1. orthorhombic MgPdPtCu (space group Pmmm): DFT (r2SCAN) λ_dip (reflectance) 740 nm, reflectance at the dip minimum 55 %